Calculated properties

With r²SCAN+rVV10, we obtain for Ba<sub>2</sub>CuO<sub>6</sub>Te (I4/mmm) a density of 6.95 g/cm3, a decomposition energy (negative if stable) of -20 meV per atom and a cohesion energy of 4.90 eV atom⁻¹.
With r²SCAN+rVV10, we obtain for BiCl<sub>3</sub> (Immm) a density of 4.41 g/cm3 and a cohesion energy of 2.80 eV atom⁻¹. Measurements on BiCl3 (Pna21) find a density of 4.75 g/cm³ (given as specific gravity). Measurements on BiCl3 (phase not stated) find a cohesive energy of 2.47 eV per atom (heats of formation).
With DFT (r2SCAN), we obtain for L12 PbPd<sub>3</sub> a density of 12.95 g/cm3, a decomposition energy (negative if stable) of -66 meV per atom, a cohesion energy of 4.10 eV atom⁻¹ and a N(E<sub>F</sub>) of 0.17 per eV per atom. Measurements on PbPd3 (Pm-3m) find a density of 13.32 g/cm³ (zvyagintsevite).
Calculations on AgAuO<sub>6</sub>P<sub>2</sub> (Cm) with DFT-PBE yield a density of 2.77 g/cm3, a decomposition energy (negative if stable) of 13 meV per atom and a cohesion energy of 4.59 eV atom⁻¹.
Calculations on HNb<sub>2</sub>Se<sub>4</sub> (Pmma) with DFT (r2SCAN) yield a density of 5.88 g/cm3, a decomposition energy (negative if stable) of -72 meV per atom, a cohesion energy of 4.55 eV atom⁻¹ and a N(E<sub>F</sub>) of 0.19 per eV per atom.
Calculations on CaCuS<sub>2</sub> (P4/mmm) with DFT-PBEsol yield a density of 3.617 g/cm3, a ⟨d<sub>NN</sub>⟩ of 2.440 Å, a unit-cell edge length a of 4.549 Å, a unit-cell edge length c of 3.722 Å and a mean bond length between the S site and its 2 nearest neighbours of 2.274 Å.
Calculations on BrH<sub>2</sub>Li<sub>5</sub>N<sub>2</sub> (I4/mmm) with DFT (r2SCAN) yield a density of 2.08 g/cm3, a decomposition energy (negative if stable) of 47 meV per atom and a cohesion energy of 3.11 eV atom⁻¹.
Calculations on BCuS<sub>2</sub> (I-42d) with DFT-PBE yield a density of 4.02 g/cm3 and a cohesion energy of 4.32 eV atom⁻¹.
Calculations on KAgH3 (Pm-3m) with DFT (r2SCAN) yield a density of 4.20 g/cm3, a decomposition energy (negative if stable) of 117 meV per atom, a cohesion energy of 2.15 eV atom⁻¹ and a N(E<sub>F</sub>) of 0.12 per eV per atom.
With DFT (r2SCAN), we obtain for TlRaCl3 (Pnma) a density of 5.20 g/cm3, a decomposition energy (negative if stable) of 49 meV per atom and a cohesion energy of 3.65 eV atom⁻¹.
With DFT (r2SCAN), we obtain for As<sub>2</sub>KPd<sub>3</sub> (R-3m) a density of 6.25 g/cm3, a cohesion energy of 3.51 eV atom⁻¹ and a N(E<sub>F</sub>) of 0.417 per eV per atom.
Calculations on K<sub>3</sub>NbSe<sub>4</sub> (P-42<sub>1</sub>c) with DFT-PBE yield a density of 3.20 g/cm3, a decomposition energy (negative if stable) of 19 meV per atom and a cohesion energy of 3.63 eV atom⁻¹.
With DFT-PBE, we obtain for NaMn2Br6 (C2/m) a density of 3.84 g/cm3, a decomposition energy (negative if stable) of 7 meV per atom and a cohesion energy of 2.81 eV atom⁻¹.
Calculations on Al<sub>3</sub>Li<sub>3</sub>Ni<sub>4</sub>O<sub>10</sub> (Pm) with r²SCAN+U yield a density of 4.75 g/cm3 and a decomposition energy (negative if stable) of 45 meV per atom.
Calculations on O<sub>2</sub>TiZr<sub>5</sub> (Pmm2) with DFT-PBEsol yield a density of 6.73 g/cm3 and a N(E<sub>F</sub>) of 0.51 per eV per atom.
With DFT (r2SCAN), we obtain for AgBaO<sub>2</sub> (P4/mmm) a density of 6.24 g/cm3, a decomposition energy (negative if stable) of 102 meV per atom, a cohesion energy of 4.17 eV atom⁻¹ and a N(E<sub>F</sub>) of 0.51 per eV per atom.